Calculated properties

compound & space group & theory & remark & result \\
\hline
TlDyS₂ & R3̄m & r²SCAN with spin–orbit coupling & - & Seebeck coefficient α at 900 K without doping 406 μV/K \\
Cd₂GeP₄ & Pnma & r²SCAN with spin–orbit coupling & The undoped crystal's own electrons and holes change the coefficient by 10 μV/K or more up to 10¹⁸ per cm³ at 900 K, and the second set's often at heavier doping and lower temperature too. Those values hang on the gap, and on giving electrons and holes the same relaxation time. r2SCAN usually makes a gap too narrow. HSE06 gives these bands a gap of 1.26 eV & Seebeck coefficient S_a of the undoped material at 600 K 146 μV/K; Seebeck coefficient S_a of the undoped material at 900 K 212 μV/K; undoped b-axis Seebeck coefficient at 600 K -652 μV/K; undoped b-axis Seebeck coefficient at 900 K -453 μV/K; undoped c-axis Seebeck coefficient at 600 K 99 μV/K; undoped c-axis Seebeck coefficient at 900 K 22 μV/K \\